r2SCAN+rVV10 gives Ti3TaSe8 (space group P-3m1) a formation energy of -1.21 eV per atom.
DFT-PBEsol predicts that Y2NiPdAs2 (space group Pmc2_1, orthorhombic) has an average volume per atom of 18.5 Å3/atom.
DFT (r2SCAN) gives a statistically disordered mixed crystal of Ca2Ge0.875Si0.125O4 (space group Pnma, orthorhombic) an energy of mixing of 0.7 meV/atom, an interaction parameter Ω of 0.043 eV per shared site, a density ρ of 3.49 g/cm³ and a departure of the cell volume from Vegard's law (positive if larger) of 0.0 %.
DFT (r2SCAN) predicts that SrCa2PdN (space group P4/mmm, tetragonal) has an average volume per atom of 23.5 Å3/atom.
r2SCAN+rVV10 predicts that PbLa2Br2 (space group P-3m1, trigonal) has a conduction-band effective mass parallel to the ab plane of 0.32 m_0 and a me*[001] of 0.64 m_0.
DFT (r2SCAN) predicts that Cu3CrSe4 (space group I-42m, tetragonal) has a DOS at the Fermi level of 0.47 per eV per atom.
r2SCAN+rVV10 gives NaBrO2·3H2O (space group P-1, triclinic) a formation energy of -0.96 eV per atom.
r2SCAN+rVV10 predicts that CsCdSnCl5 (space group C2/c, monoclinic) has a calculated spin-orbit-corrected direct band-gap energy of 2.71 eV.
hybrid DFT (HSE06) predicts that Ce2CoZrS5 (space group Cmc2_1, orthorhombic) has a calculated E_gap of 0.00 eV.
DFT (r2SCAN) gives RbY2CuS4 (space group Cmcm, orthorhombic) an energy above the convex hull of 0.0 meV/atom, an atomisation energy per atom of 5.01 eV per atom and a density ρ of 4.04 g/cm³.
r2SCAN+rVV10 predicts that Rb3Ca2US6 (space group C2/m, monoclinic) has a DOS-weighted average of E − E_VBM over occupied S 3p states of -1.70 eV.
DFT (r2SCAN) predicts that SrPd4Ag8 (space group I4/mmm) has an average QTAIM atomic volume of Sr of 18.6 Å³, an average QTAIM atomic volume of Pd of 17.9 Å³ and an average QTAIM atomic volume of Ag of 18.5 Å³.
DFT (r2SCAN) gives Pd3Au2Sn (space group Cmmm) an average interband ε₂ between 800 and 2500 nm of 31.
DFT (r2SCAN) predicts that Ti5Mn4Pd (space group P4/mmm, tetragonal) has a magnetic moment of 0.00 μB per atom.
r2SCAN+U gives CoSO4 (space group Cmcm) (at 600 K) a median mean free path of heat carriers of 6.7 nm, a thermal-conductivity-weighted median phonon group velocity of 3.1 km/s and a median lifetime of the phonons responsible for heat conduction of 2.0 ps.
r2SCAN+rVV10 gives Mn3Te8 (space group R-3, rhombohedral) a DOS at the Fermi level of 0.38 per eV per atom.